Simulation summary

Compound	Symmetry	Theory	Result
HfPd2	I4/mmm	PET-OMat-S (machine-learned potential)	unit cell volume (6 atoms) 102.9 Å³
hexagonal YSi₂	-	PET-OMATPES (a learned potential that was trained on r2SCAN), at its own relaxed structure and not DFT's	volume of the unit cell 57.36 Å³; number of atoms in the cell 3
NiCaCN	P4/nmm, #129	PBEsol	unit cell volume (Z = 2) 86.24 Å³
cubic double perovskite WNiSr₂O₆	-	PBEsol	unit-cell volume (40 atoms) 482.9 Å³
lead mercury selenide (PbHgSe₂)	P4/mmm, #123	r2SCAN	volume of the unit cell (Z = 1) 106.2 Å³; volume per atom 26.56 Å³
hexagonal close-packed Na	-	PBEsol	conventional cell volume 72.58 Å³; number of atoms in the cell 2; volume per atom 36.29 Å³
ordered AlSb₀.₅As₀.₅	P4̄m2, #115	r2SCAN	conventional cell volume (4 atoms) 104.3 Å³; volume per atom 26.07 Å³
La-Rh-Pd compound La₂Rh₂Pd	Immm, #71	PBEsol	conventional cell volume 208.7 Å³; number of atoms in the cell 10; volume per atom 20.87 Å³
copper indium aluminum telluride (CuInAlTe₄)	C222₁, #20	r2SCAN+rVV10	unit-cell volume 3518 Å³; number of atoms in the cell 112; volume per atom 31.41 Å³
Nb4CuGaC2	P-6m2	PBEsol	unit cell volume 111.3 Å³; number of formula units Z 1
ordered Ga₁.₅Al₀.₅O₃	R3̄, #148	HSE06	unit cell volume (hexagonal axes) 559.8 Å³; number of atoms in the cell 60
sodium copper iron oxide (NaCuFe₂O₄)	Pc, #7	r2SCAN	volume of the unit cell 197.3 Å³; number of formula units Z 2
Ag₃ScP₂O₈	C2/m, #12	r2SCAN+rVV10	conventional cell volume (28 atoms) 346.9 Å³
Tl-Ga-Al compound TlGaAl₂	P2/m, #10	MACE-MPA-0 (machine-learned potential)	volume of the conventional unit cell 84.76 Å³; number of atoms in the cell 4; volume per atom 21.19 Å³
radium platinum fluoride (RaPtF₆)	R3̄, #148	r2SCAN	volume of the conventional unit cell (hexagonal axes) 361.0 Å³; number of formula units Z 3
Ti2HfCN2	P3m1	r2SCAN	unit cell volume (Z = 1) 62.84 Å³
BAl₅N₅P	P3m1, #156	PET-OMAD-S (machine-learned potential)	unit cell volume 129.2 Å³; number of formula units Z 1; volume per atom 10.77 Å³
hafnium sulfide (HfS₃)	P2₁/m, #11	rev-vdW-DF2	conventional cell volume 161.8 Å³; number of formula units Z 2
barium silver fluoride (BaAgF₆)	C2/m, #12	r2SCAN	volume of the conventional unit cell (16 atoms) 238.3 Å³; volume per atom 14.89 Å³
Hf₄Si₃GeS₄	I4̄2m, #121	LDA	unit-cell volume (24 atoms) 384.8 Å³
cesium rubidium hydride (CsRbH₂)	R3m, #160	mBEEF	unit-cell volume (hexagonal axes) 382.2 Å³; number of formula units Z 3
SiO₂	Ima2, #46	PET-OMAD-S (machine-learned potential)	volume of the unit cell 435.9 Å³; number of atoms in the cell 24
Mg-Co-Sn compound Mg₂CoSn	P6₃/mmc, #194	r2SCAN	unit cell volume (8 atoms) 144.6 Å³
Ti-Pd-Zn compound Ti₆PdZn	Pmna, #53	r2SCAN+rVV10	cell volume (Z = 2) 254.2 Å³; volume per atom 15.89 Å³